{"compound": "SnO2", "space_group": "P63mc", "method": "PBE+D3(BJ)", "cell volume [Å³]": 79.63, "number of atoms in the cell": 6}
{"compound": "Y7Fe16Co6", "space_group": "Fm-3m", "method": "r²SCAN", "cell volume (Z = 4) [Å³]": 1814, "volume per atom [Å³]": 15.64}
{"compound": "wurtzite zinc monoselenide", "method": "PET-OMAD-S (machine-learned potential)", "cell volume (Z = 2) [Å³]": 89.49}
{"compound": "rhombohedral Zn2STe", "space_group": "R3m, rhombohedral", "method": "PET-MAD-S 1.6 (machine-learned potential)", "cell volume (hexagonal axes) [Å³]": 287.1, "number of formula units Z": 3}
{"compound": "monoclinic La4Rh4AgAu", "space_group": "C2/m, monoclinic", "method": "HSE06", "cell volume [Å³]": 469.6, "number of atoms in the cell": 20, "volume per atom [Å³]": 23.48}
{"compound": "cubic NbCoCu4", "space_group": "F-43m, cubic", "method": "PBEsol", "cell volume [Å³]": 290.8, "number of formula units Z": 4, "volume per atom [Å³]": 12.12}
{"compound": "AgCuF6", "space_group": "R-3", "method": "LDA", "remark": "doubtful: it relaxed to a cell whose proportions differ from the given one's by over 8%", "cell volume (hexagonal axes, Z = 3) [Å³]": 276.0}
{"compound": "orthorhombic CaYAg2Ga4", "space_group": "Amm2, orthorhombic", "method": "r²SCAN", "cell volume [Å³]": 313.2, "number of formula units Z": 2, "volume per atom [Å³]": 19.58}